First-principles data

Within PBEsol, CaPtSiGe2 (I4mm) is found to have a unit cell volume (Z = 2) of 187.6 Å³ and a volume per atom of 18.76 Å³. Within PBEsol, hexagonal Ta2SC (No. 194) is found to have a cell volume V (8 atoms) of 106.6 Å³ and a volume per atom of 13.33 Å³. Within r2SCAN, tetragonal Ti3FeCo4 (No. 123) is found to have a conventional cell volume of 103.0 Å³ and a number of formula units Z of 1. Within r2SCAN+rVV10, tetragonal Al2GeTe (No. 122) is found to have a unit cell volume of 424.0 Å³, a number of atoms in the cell of 16 and a volume per atom of 26.50 Å³. cubic Nb2Ru6B (No. 225) was studied in r2SCAN, where its unit cell volume (36 atoms) equals 493.2 Å³. Within HSE06, trigonal Ga4Sb3As (No. 156) is found to have a volume of the unit cell of 219.4 Å³ and a number of atoms in the cell of 8. tetragonal lithium metathioborate (LiBS2) (No. 122) was studied in PET-OMat-S+D3(BJ) (machine-learned potential), where its unit-cell volume (16 atoms) equals 227.9 Å³ and its volume per atom equals 14.24 Å³. rhombohedral MgSnH6 (No. 148) was studied in PBEsol, where its conventional cell volume (hexagonal axes) equals 246.2 Å³ and its number of formula units Z equals 3. Within PET-OMAD-S (machine-learned potential), triclinic AgHg2ScSe2S2 (No. 1) is found to have a conventional cell volume of 411.1 Å³ and a number of atoms in the cell of 16. rock-salt rubidium bromide was studied in MS2, where its conventional cell volume equals 334.3 Å³, its number of atoms in the cell equals 8 and its volume per atom equals 41.79 Å³. Within optPBE-vdW, tetragonal LaPdGa6 (No. 123) is found to have a unit cell volume (8 atoms) of 158.6 Å³ and a volume per atom of 19.82 Å³. Within r2SCAN, rhombohedral CdAlBiTe (No. 160) is found to have a volume of the unit cell (hexagonal axes, 12 atoms) of 402.7 Å³.